First-principles data

When RhSbTe (space group P2_1/c, #14) is calculated with r²SCAN, the bandgap calculated with spin–orbit coupling (SOC) is 0.00 eV.
When Bi2AuRhBa (space group P2_1/m, #11) is calculated with HSE, the bandgap calculated with spin–orbit coupling (SOC) is 0.00 eV.